[DFT (PBE)] H1 In1 Ni3 (space group P6_3/mmc, No. 194), element: H: E_hull after complete H extraction = 30 meV/atom